Computed values

Compound; Symmetry; Theory; Result
CaScPt2; P4/mmm; PBEsol with spin–orbit coupling; "plasma frequency ωp 6.0 eV; ⟨v_F²⟩^(1/2) 0.72 ×10⁶ m/s; ω_log 9.5 meV; α²F(ω)/ω-weighted RMS phonon energy 15 meV; λ⟨ω²⟩ 59 meV²; phonon energy at 50% of the integrated e-ph coupling strength λ 8.4 meV"
Cu4 Pt1 Zr1; F-43m; PBEsol with spin–orbit coupling; "plasma frequency ωp 2.3 eV; ⟨v_F²⟩^(1/2) 0.34 ×10⁶ m/s; ω_log 15 meV; α²F(ω)/ω-weighted RMS phonon energy 17 meV; λ⟨ω²⟩ 42 meV²; phonon energy at 50% of the integrated e-ph coupling strength λ 14 meV"
Ga1 Mg2 Rh4 Sn1; P4/mmm; r²SCAN; "plasma frequency ωp 4.5 eV; ⟨v_F²⟩^(1/2) 0.70 ×10⁶ m/s; ω_log 18 meV; α²F(ω)/ω-weighted RMS phonon energy 22 meV; λ⟨ω²⟩ 33 meV²; phonon energy at 50% of the integrated e-ph coupling strength λ 19 meV"
Ge2 Ir1 Mg4 Ru1; P-6m2; r²SCAN; "plasma frequency ωp 5.1 eV; ⟨v_F²⟩^(1/2) 0.56 ×10⁶ m/s; total DOS at the Fermi level (both spins) 0.55 per eV per atom; electron-phonon coupling parameter λep 0.58; transport e-ph coupling strength (λtr) 0.73; phonon energy at which the cumulative transport electron-phonon coupling reaches half its total 10 meV"
La1 Pd9 Zr2; P4/mmm; r²SCAN; "plasma frequency along the a axis 3.4 eV; plasma energy along the c axis 3.1 eV"